Cu2ZnHg3B2Se8 in C2
functional: r2SCAN
average bond length from Hg to its 4 closest atoms: 2.691 Å
average bond length from Zn to its 4 closest atoms: 2.483 Å